First-principles data

Crystal; Symmetry; Functional; Cell volume V (44 atoms) [Å³]
La2Rh2Ir3B4; Fmmm; r²SCAN; 632.3